DFT results

[PBEsol] ZrTiNbSb (I4/mmm): cell volume = 304.6 Å³, number of atoms in the cell = 16
[r2SCAN] neptunium telluride Np4Te5 (I4/m, #87): cell volume = 630.0 Å³, number of atoms in the cell = 18